DFT results

Calculations on K2MgU2Te6 (C2/m) with r2SCAN+rVV10 yield a size of the Mg NMR quadrupolar coupling CQ of 0.601 MHz and a Mg NQR frequency ν_NQR (highest line) of 0.175 MHz.

Calculations on strontium at the silver position in AgInTeS (Cc) (at the chemical potential limit most favorable to the defect) with r2SCAN+rVV10 with HSE06 band edges yield a defect formation enthalpy with the Fermi energy at midgap of 1.20 eV.

With r2SCAN, we obtain for Co4AuGa5 (P4/mmm) a logarithmic derivative of the magnetic moment with respect to volume of 1.95 and a bulk modulus under hydrostatic loading of 161 GPa.

Calculations on Rb2TlPuCl6 (P21/c) with r2SCAN+rVV10 yield an electron density-of-states effective mass of 13 m₀, an effective density of states in the conduction band at 300 K of 1.2e+21 cm^-3, a separation between the lowest conduction band and the next one of the same spin of 0.00 eV, an energy separation to the opposite-spin conduction band minimum of 1.63 eV, a DOS effective mass m*_DOS (holes) of 24 m₀ and an effective density of states at the valence band edge at 300 K of 2.9e+21 cm^-3.

Calculations on La4CO2S (P2/m) with r2SCAN yield a real dielectric function ε1(633 nm) of -0.20 and an ε2 at 633 nm of 4.2.

With r2SCAN, we obtain for LiTi6C5O2 (R-3m) an incompressibility of 208 GPa.

Calculations on CsPbCO3F (P-6m2) with r2SCAN yield a formation enthalpy of -1.95 eV atom⁻¹.

Calculations on CsRbLi2Br4 (Imm2) with r2SCAN yield a distance from lithium to the furthest atom in its first coordination sphere of 2.612 Å.

With r2SCAN+rVV10, we obtain for CdIn2Se4 (I-42m) a centre of gravity of the occupied Se 4p states with respect to the top of the valence band of -2.09 eV.

With r2SCAN+rVV10, we obtain for the (110) surface of Ge2SiS4 (P21/c) (ending in GeS over S) a perpendicular relaxation of the outermost sulfur atoms away from the slab's central plane of -0.02 Å and a perpendicular relaxation of the outermost germanium atoms away from the slab's central plane of -0.09 Å.

Calculations on KCu2SnF8 (P-1) with r2SCAN yield an on-site magnetic moment m_Cu of 0.42 μB.

With r2SCAN, we obtain for NaPO3 (P-1) an isochoric specific heat capacity (298 K) of 0.821 J/(g K).

With PBEsol, we obtain for HfTi2Ru3Fe3Ge3 (Imm2) a mean atomic volume of 13.1 Å3/atom.

With r2SCAN, we obtain for the (0 1 3) surface plane of TaRh2 (Pnma) (top layer TaRh2, then TaRh2) a workfunction of 4.86 eV.

Calculations on IrAl2 (Pnma) with r2SCAN yield an average atomic basin volume of iridium from Bader analysis of 32.5 Å3 and an average atomic basin volume of aluminum from Bader analysis of 5.9 Å3.

Calculations on La2MnCo2 (Immm) with r2SCAN yield a total magnetic moment per atom of 0.00 μ_B/atom.